| Crystal | Space group | System | Method | Valence band maximum below the vacuum level [eV] |
|---|---|---|---|---|
| Ba4In2O7 | Cmcm | (021) surface, ending in half a plane of In over Ba, from the bulk band edges | HSE06 | 3.66 |
| Cu9O10 | No. 2 | (001) surface | r2SCAN+U+rVV10 | 6.34 |
| Ca3GeN3 | No. 148 | (0001) surface, top layer 3 Ca, then GeN3, from the bulk band edges | r2SCAN | 2.24 |
| CdCl2-type nickel(II) iodide | No. 166 | (10-11) surface, top layer I, then Ni, from the bulk band edges | r2SCAN+U+rVV10 | 6.47 |
| CaOCl | No. 12 | 2D slab, 1 layer | v2-sregTM | 7.38 |
| Cu4Gd4Rb2S9 | No. 12 | (001) surface, top layer Cu, then S, from the bulk band edges | r2SCAN | 4.75 |
| ordered Hg0.5Cd0.5Se | No. 122 | (101) surface, top layer a half-occupied layer of Hg, then Se and Cd, from the bulk band edges | HSE06 | 6.21 |
| α-BBO (barium borate) | - | (10-110) surface, top layer O, then BO, from the bulk band edges | r2SCAN | 6.39 |
| Cr2NiAg2S6 | No. 12 | (100) surface, top layer S, then 2 S, from the bulk band edges | HSE06 | 6.36 |
| potassium tetrafluoroargentate(III) | No. 140 | (100) surface, top layer 2 F, then KAg, from the bulk band edges | r2SCAN | 8.54 |
| Mo2Sb2O11 | No. 155 | (0001) surface | r2SCAN+rVV10 | 9.11 |
| Ba3B6O11F2 | No. 4 | (10-1) surface, top layer O, then Ba, O and B, from the bulk band edges | r2SCAN | 5.65 |
| B-type yttria | - | (100) surface, top layer a half-occupied layer of O, then YO, from the bulk band edges | r2SCAN | 6.49 |
| CrAlZnS4 | No. 74 | (110) surface, top layer a half-occupied layer of Zn, then 2 S, from the bulk band edges | HSE06 | 6.76 |
| Cu3TeS3Cl | No. 160 | (11-20) surface, top layer CuTeSCl, then Cu, from the bulk band edges | r2SCAN | 5.55 |
| ZnBeSe2 | P-4m2 | (100) surface, ending in BeSe over ZnSe, from the bulk band edges | HSE06 | 6.37 |